Calculated properties

r2SCAN predicts that MoBe4O3N2 [Pmn21] has a total magnetic moment of 0.00 μB per formula unit.
r2SCAN gives Ga2Cu9Ca [I41/amd] a total magnetic moment per formula unit of 0.00 μB.
r2SCAN+U predicts that Li2Fe3P4O14 [P21/c] has a net moment of 0.00 μB/formula unit.
r2SCAN+rVV10 predicts that Li4TeO5 [I4/m] has a net magnetic moment of 0.00 μB/formula unit.